{"formula": "AgZnGaS3", "sg": "Cm", "xc": "r2SCAN meta-GGA", "electronic permittivity by r2SCAN": 6.04}
{"formula": "La2CuRuO6", "sg": "P-1", "xc": "r2SCAN+U", "Neel temperature [K]": 62, "mean field temperature [K]": 170, "Curie Weiss temperature [K]": 51, "magnon bandwidth [meV]": 110, "fastest magnon speed [km/s]": 15}